First-principles data

DFT-r2SCAN gives RuSiSe (space group Pmn21) a calculated density of 6.99 g cm⁻³, a ΔE vs. competing phases of 172 meV/atom and a cohesive energy per atom of 4.92 eV atom⁻¹.